Computed values

## TiCuAl2 in P4/mmm
r2SCAN meta-GGA results
ΔEf: -0.41 eV/atom

## ordered YGa0.5Al2.5 in Amm2, no. 38
r2SCAN meta-GGA results
ΔEf: -0.49 eV/atom

## alarsite (AlAsO4)
r2SCAN meta-GGA results
ρ: 3.34 g cm⁻³
decomposition energy (negative if stable): -91 meV per atom
cohesive energy Ec: 5.15 eV/atom
experiment: density = 3.32 g/cm³ (alarsite)

## PdNiPt6Si8 in Cm, no. 8
revPBE results
remark: doubtful: it includes the strain energy of another functional's geometry
ΔEf: -0.56 eV/atom

## SnLa2S4 in I-42d, no. 122
r²SCAN+rVV10 results
net magnetization: 0.00 Bohr magnetons per atom

## MnCo in Pm-3m
r2SCAN meta-GGA results
ρ: 7.67 g cm⁻³
cohesive energy Ec: 3.97 eV/atom

## LiEuF3 in Pnma
r²SCAN+U, with Eu²⁺ and U = 5 eV results
lowest-lying empty 4f level position calculated with r2SCAN + Hubbard U: 15.1 eV
r2SCAN+U energy of the highest occupied 4f state: 4.2 eV

## Ga2Al in Fm-3m, no. 225
RPBE results
remark: doubtful
electronic DOS in a window of about ±0.2 eV centered on the Fermi energy: 0.456 states/eV per atom
average vF: 11.84 10⁵ m/s

## AuCaN in P42/mmc, no. 131
r2SCAN meta-GGA results
net magnetization: 0.00 Bohr magnetons per atom

## NiMgSi2 in Cmcm, no. 63
r2SCAN meta-GGA results
ρ: 4.18 g cm⁻³
decomposition energy (negative if stable): 61 meV per atom
cohesive energy Ec: 4.20 eV/atom
electronic density of states at the Fermi level N(EF): 0.27 per eV per atom

## Tl2SiF6 in P-3m1, no. 164
r²SCAN+rVV10 results
ρ: 6.89 g cm⁻³
cohesive energy Ec: 4.55 eV/atom
experiment: Tl2SiF6 (Fm-3m): density = 5.72 g/cm³

## Ti2CrO6 in C2/c, no. 15
DFT (PBE) results
ΔEf: -2.62 eV/atom

## LiAgPdCl6 in P312
r2SCAN meta-GGA results
V/N: 21.1 Å³ per atom

## AlB2-type TaB2 in P6/mmm, at 2 GPa
r2SCAN meta-GGA results
resistivity–mean free path product in the basal plane: 5.799 10⁻¹⁶ Ω m²
ρ0λ along c: 5.516 10⁻¹⁶ Ω m²

## wolframite-type MoMnO4 in P2/c, no. 13
r²SCAN+rVV10 results
calculated smallest valence-to-conduction band separation at the same k-point: 1.13 eV

## HgSrSbH in P3m1, no. 156
HSE06 hybrid DFT results
calculated smallest valence-to-conduction band separation at the same k-point: 0.79 eV